AlInB6P4Sb4 [Cm]
functional: PBE
unit cell volume: 562.9 Å³
number of formula units Z: 2

tantalum tetratelluride [P4/mcc]
functional: vdW-DF-C09
volume of the unit cell: 288.6 Å³
number of formula units Z: 2
volume per atom: 28.86 Å³

OsTe2 [Pnnm]
functional: r²SCAN
unit cell volume (Z = 2): 139.4 Å³

MnCoSi [Pnma]
functional: PBEsol
unit-cell volume (Z = 4): 136.9 Å³

Ba6AuScHf2Ti2O18 [I4/mmm]
functional: r²SCAN
conventional cell volume: 820.2 Å³
number of atoms in the cell: 60

Am3NbO6 [P21/c]
functional: r²SCAN
unit-cell volume: 289.6 Å³
number of formula units Z: 2

Fr2TiCl6 [Fm-3m]
functional: BEEF-vdW
volume of the conventional unit cell (36 atoms): 1258 Å³
volume per atom: 34.94 Å³

tantalum arsenide [P-62m]
functional: PBEsol
unit cell volume (Z = 3): 117.8 Å³

CaB2S4 [I-4]
functional: r²SCAN
unit cell volume: 249.8 Å³
number of atoms in the cell: 14

TcAl [P4/mmm]
functional: r²SCAN
unit cell volume: 28.02 Å³
number of formula units Z: 1

CsGeICl2 [Cm]
functional: HSE06
cell volume: 404.7 Å³
number of formula units Z: 2

Cs5Tl2Mn2F11 [Amm2]
functional: r²SCAN+U
conventional cell volume: 865.6 Å³
number of formula units Z: 2